DFT results

Within r2SCAN, Ni$_2$Ce$_3$Si$_8$ [Cmmm] is found to have a formation enthalpy of -0.6 eV per atom.